We ran r²SCAN+U on MnTeO2 [R-3m, #166] and found that its unit cell volume (hexagonal axes) is 174.4 Å³ and its number of atoms in the cell is 12.
When GaAlSb2 [P-4m2] is calculated with DFT-r2SCAN, the unit cell volume is 116.4 Å³, the number of formula units Z is 1 and the volume per atom is 29.10 Å³.
When ZnRuO4 [P2/c] is calculated with DFT-r2SCAN, the unit cell volume (Z = 2) is 127.4 Å³ and the volume per atom is 10.62 Å³.
We ran DFT-r2SCAN on the Ti-Ta-Cu compound TiTaCu2 [P-6m2, #187] and found that its unit cell volume (4 atoms) is 59.14 Å³.
When Mg2Cu2GeSi [P4/nmm] is calculated with DFT-r2SCAN, the unit cell volume is 191.3 Å³, the number of formula units Z is 2 and the volume per atom is 15.94 Å³.
When the Y-Ni-Ga compound Y4Ni4Ga [C2/m, #12] is calculated with r²SCAN+rVV10, the unit cell volume (18 atoms) is 341.2 Å³.
When the cesium gold carbide Cs3AuC4 [R-3m, #166] is calculated with DFT-HSE06, the unit cell volume (hexagonal axes) is 763.0 Å³ and the number of atoms in the cell is 24.
We ran PET-MAD-S 1.6 (machine-learned potential) on the V-Al compound VAl5 [R-3c, #167] and found that its unit cell volume (hexagonal axes, 36 atoms) is 538.1 Å³ and its volume per atom is 14.95 Å³.